tetragonal HgPt₂Sc (P4/mmm) / r²SCAN (remark: doubtful: differences from other cells or methods may come from unequal k-meshes, smearings or other settings) / polycrystalline shear modulus in the Voigt-Reuss-Hill approximation 44.50 GPa / Young's modulus (Voigt–Reuss–Hill average) 122.4 GPa / single-crystal elastic constant C11 203.3 GPa / single-crystal elastic constant C12 142.9 GPa / single-crystal elastic constant C13 136.6 GPa / single-crystal elastic constant C33 238.8 GPa
tetragonal AgCoTi₄ (P4/mmm) / MACE-MPA-0 (machine-learned potential) / polycrystalline shear modulus in the Voigt-Reuss-Hill approximation 52.65 GPa / Young's modulus (Voigt–Reuss–Hill average) 140.6 GPa / single-crystal elastic constant C11 230.4 GPa / single-crystal elastic constant C12 88.17 GPa / single-crystal elastic constant C13 113.7 GPa / single-crystal elastic constant C33 190.1 GPa
monoclinic Al₂CuLiSe₂S₂ (C2), superlattice period 1 + 1 / PET-OMat-S (machine-learned potential) / polycrystalline shear modulus in the Voigt-Reuss-Hill approximation 26.23 GPa / Young's modulus (Voigt–Reuss–Hill average) 68.08 GPa / max. Γ phonon freq. (computed cell) 411.1 1/cm / Voigt-Reuss-Hill Poisson ratio ν_VRH 0.297 / longitudinal wave velocity of the polycrystalline aggregate 5.143 km s⁻¹ / S-wave velocity of the polycrystalline material 2.761 km s⁻¹
orthorhombic Ca₂CdPBi (Cmc2₁) / MACE-MPA-0 (machine-learned potential) / polycrystalline shear modulus in the Voigt-Reuss-Hill approximation 20.58 GPa / Young's modulus (Voigt–Reuss–Hill average) 52.92 GPa / Voigt-Reuss-Hill Poisson ratio ν_VRH 0.286 / longitudinal wave velocity of the polycrystalline aggregate 3.623 km s⁻¹ / S-wave velocity of the polycrystalline material 1.984 km s⁻¹ / Debye temperature from elastic wave velocities 218.3 K
W2CuPd3 (Pmm2) / PET-MAD-S 1.6 (machine-learned potential) / polycrystalline shear modulus in the Voigt-Reuss-Hill approximation 94.66 GPa / Young's modulus (Voigt–Reuss–Hill average) 248.9 GPa / Voigt-Reuss-Hill Poisson ratio ν_VRH 0.315 / longitudinal wave velocity of the polycrystalline aggregate 4.944 km s⁻¹ / S-wave velocity of the polycrystalline material 2.569 km s⁻¹ / Debye temperature from elastic wave velocities 351.2 K
monoclinic Hg₆Se₄TeS (Cm) / r²SCAN / polycrystalline shear modulus in the Voigt-Reuss-Hill approximation 13.36 GPa / Young's modulus (Voigt–Reuss–Hill average) 36.71 GPa / max. Γ phonon freq. (computed cell) 239.3 1/cm / excess enthalpy over a mechanical mixture of P3m1 Hg₃Se₂Te and P3m1 Hg₃Se₂S 0.421 meV/atom / Voigt-Reuss-Hill Poisson ratio ν_VRH 0.374 / longitudinal wave velocity of the polycrystalline aggregate 2.919 km s⁻¹
Zn3Sn3S4Se2 (C2/m) / PET-MAD-S 1.6 (machine-learned potential) / polycrystalline shear modulus in the Voigt-Reuss-Hill approximation 17.73 GPa / Young's modulus (Voigt–Reuss–Hill average) 48.12 GPa / Voigt-Reuss-Hill Poisson ratio ν_VRH 0.357 / longitudinal wave velocity of the polycrystalline aggregate 3.849 km s⁻¹ / S-wave velocity of the polycrystalline material 1.816 km s⁻¹ / Debye temperature from elastic wave velocities 218.5 K
rhombohedral Al₁₂Ni₃CuNb₈ (R3̄m) / PET-OMat-S (machine-learned potential) / polycrystalline shear modulus in the Voigt-Reuss-Hill approximation 105.0 GPa / Young's modulus (Voigt–Reuss–Hill average) 254.7 GPa / single-crystal elastic constant C11 283.5 GPa / single-crystal elastic constant C12 61.75 GPa / single-crystal elastic constant C13 87.29 GPa / single-crystal elastic constant C33 294.4 GPa
Yb4H4Br3Cl (I4mm) / r²SCAN / polycrystalline shear modulus in the Voigt-Reuss-Hill approximation 18.29 GPa / Young's modulus (Voigt–Reuss–Hill average) 43.55 GPa / excess enthalpy over a mechanical mixture of P4/nmm YbHCl and P4/nmm YbHBr 4.659 meV/atom / Voigt-Reuss-Hill Poisson ratio ν_VRH 0.190 / longitudinal wave velocity of the polycrystalline aggregate 2.608 km s⁻¹ / S-wave velocity of the polycrystalline material 1.613 km s⁻¹
rhombohedral Rh₂CoSeS₃ (R3̄m) / SevenNet-0 (machine-learned potential) / polycrystalline shear modulus in the Voigt-Reuss-Hill approximation 22.87 GPa / Young's modulus (Voigt–Reuss–Hill average) 63.67 GPa / max. Γ phonon freq. (computed cell) 326.7 1/cm / Voigt-Reuss-Hill Poisson ratio ν_VRH 0.392 / longitudinal wave velocity of the polycrystalline aggregate 4.574 km s⁻¹ / S-wave velocity of the polycrystalline material 1.927 km s⁻¹
trigonal Ni₇Fe₂ (P3̄1m) / MACE-MPA-0 (machine-learned potential) / polycrystalline shear modulus in the Voigt-Reuss-Hill approximation 89.53 GPa / Young's modulus (Voigt–Reuss–Hill average) 232.9 GPa / Voigt-Reuss-Hill Poisson ratio ν_VRH 0.300 / longitudinal wave velocity of the polycrystalline aggregate 6.032 km s⁻¹ / S-wave velocity of the polycrystalline material 3.222 km s⁻¹ / Debye temperature from elastic wave velocities 479.2 K
triclinic GaAgCaSe₂S (P1) / PET-OMat-S (machine-learned potential) / polycrystalline shear modulus in the Voigt-Reuss-Hill approximation 14.17 GPa / Young's modulus (Voigt–Reuss–Hill average) 38.43 GPa / Voigt-Reuss-Hill Poisson ratio ν_VRH 0.356 / longitudinal wave velocity of the polycrystalline aggregate 3.761 km s⁻¹ / S-wave velocity of the polycrystalline material 1.778 km s⁻¹ / Debye temperature from elastic wave velocities 203.2 K
rhombohedral GaBN₂ (R3m) / PET-OMAD-S (machine-learned potential) / polycrystalline shear modulus in the Voigt-Reuss-Hill approximation 135.8 GPa / Young's modulus (Voigt–Reuss–Hill average) 343.2 GPa / single-crystal elastic constant C11 383.8 GPa / single-crystal elastic constant C12 173.8 GPa / single-crystal elastic constant C13 112.7 GPa / single-crystal elastic constant C33 644.0 GPa
Sr3As2 (Fdd2) / r²SCAN / polycrystalline shear modulus in the Voigt-Reuss-Hill approximation 13.70 GPa / Young's modulus (Voigt–Reuss–Hill average) 35.72 GPa / ΔE (vs. P3̄m1 phase) 76.24 meV/atom / Voigt-Reuss-Hill Poisson ratio ν_VRH 0.304 / longitudinal wave velocity of the polycrystalline aggregate 3.621 km s⁻¹
tetragonal AuAlMn₂ (P4/mmm) / PET-OMat-S (machine-learned potential) / polycrystalline shear modulus in the Voigt-Reuss-Hill approximation 58.08 GPa / Young's modulus (Voigt–Reuss–Hill average) 151.6 GPa / single-crystal elastic constant C11 180.3 GPa / single-crystal elastic constant C12 106.8 GPa / single-crystal elastic constant C13 98.03 GPa / single-crystal elastic constant C33 204.0 GPa
Zn3Al4Ga (R-3m) / r²SCAN (remark: doubtful) / polycrystalline shear modulus in the Voigt-Reuss-Hill approximation 24.47 GPa / single-crystal elastic constant C33 112.5 GPa / single-crystal elastic constant C44 39.50 GPa / Voigt-Reuss-Hill Poisson ratio ν_VRH 0.369 / longitudinal wave velocity of the polycrystalline aggregate 4.854 km s⁻¹ / S-wave velocity of the polycrystalline material 2.215 km s⁻¹
cubic CuRu₇ (Fm3̄m) / GGA-PBEsol / polycrystalline shear modulus in the Voigt-Reuss-Hill approximation 164.6 GPa / Young's modulus (Voigt–Reuss–Hill average) 420.6 GPa / single-crystal elastic constant C11 483.9 GPa / single-crystal elastic constant C12 230.1 GPa / single-crystal elastic constant C44 196.0 GPa / Voigt-Reuss-Hill Poisson ratio ν_VRH 0.277
monoclinic In₃AlGaBAs₆ (Cm) / PET-OMat-S+D3(BJ) (machine-learned potential) / polycrystalline shear modulus in the Voigt-Reuss-Hill approximation 32.63 GPa / Young's modulus (Voigt–Reuss–Hill average) 83.91 GPa / max. Γ phonon freq. (computed cell) 573.3 1/cm / excess enthalpy over a mechanical mixture of Cm GaAl₄BAs₆ and Cm GaIn₄BAs₆ -12.96 meV/atom / Voigt-Reuss-Hill Poisson ratio ν_VRH 0.286 / empirical-model Hv 4.927 GPa
tetragonal Ga₃CuAs₂Se₂ (P4̄m2) / DFT-LDA / polycrystalline shear modulus in the Voigt-Reuss-Hill approximation 36.19 GPa / Young's modulus (Voigt–Reuss–Hill average) 93.68 GPa / single-crystal elastic constant C11 131.4 GPa / single-crystal elastic constant C12 37.09 GPa / single-crystal elastic constant C13 59.87 GPa / single-crystal elastic constant C33 107.0 GPa
tetragonal WMoBa₂O₈ (I4̄), superlattice period 1 + 1 / PET-OMat-S (machine-learned potential) / polycrystalline shear modulus in the Voigt-Reuss-Hill approximation 22.80 GPa / Young's modulus (Voigt–Reuss–Hill average) 60.02 GPa / max. Γ phonon freq. (computed cell) 872.4 1/cm / Voigt-Reuss-Hill Poisson ratio ν_VRH 0.316 / longitudinal wave velocity of the polycrystalline aggregate 3.972 km s⁻¹ / S-wave velocity of the polycrystalline material 2.059 km s⁻¹
monoclinic Ru₆Mn₃CrNb₂ (C2/m) / SevenNet-l3i5 (machine-learned potential) / polycrystalline shear modulus in the Voigt-Reuss-Hill approximation 59.45 GPa / Young's modulus (Voigt–Reuss–Hill average) 161.9 GPa / max. Γ phonon freq. (computed cell) 233.1 1/cm / excess enthalpy over a mechanical mixture of P4/mmm NbMnRu₂ and P4/mmm CrMnRu₂ -2.167 meV/atom / Voigt-Reuss-Hill Poisson ratio ν_VRH 0.361 / longitudinal wave velocity of the polycrystalline aggregate 5.306 km s⁻¹
Mg4Pd2GaAl (P-6) / PET-MAD-S 1.6 (machine-learned potential) / polycrystalline shear modulus in the Voigt-Reuss-Hill approximation 41.50 GPa / Young's modulus (Voigt–Reuss–Hill average) 106.0 GPa / max. Γ phonon freq. (computed cell) 361.3 1/cm / energy difference ΔE with respect to the P6̄m2 ordered configuration -0.998 meV/atom / Voigt-Reuss-Hill Poisson ratio ν_VRH 0.278 / longitudinal wave velocity of the polycrystalline aggregate 5.340 km s⁻¹
La6Tl4AlGa (C2/m) / PET-OMat-S (machine-learned potential) / polycrystalline shear modulus in the Voigt-Reuss-Hill approximation 14.19 GPa / Young's modulus (Voigt–Reuss–Hill average) 38.65 GPa / max. Γ phonon freq. (computed cell) 181.3 1/cm / excess enthalpy over a mechanical mixture of P3̄m1 La₃Tl₂Ga and P3̄m1 La₃Tl₂Al -0.156 meV/atom / Voigt-Reuss-Hill Poisson ratio ν_VRH 0.362 / longitudinal wave velocity of the polycrystalline aggregate 2.870 km s⁻¹
antifluorite Na2Se (Fm-3m) / GGA-PBEsol / polycrystalline shear modulus in the Voigt-Reuss-Hill approximation 15.04 GPa / Young's modulus (Voigt–Reuss–Hill average) 37.66 GPa / single-crystal elastic constant C11 45.51 GPa / single-crystal elastic constant C12 15.23 GPa / single-crystal elastic constant C44 14.97 GPa / Voigt-Reuss-Hill Poisson ratio ν_VRH 0.252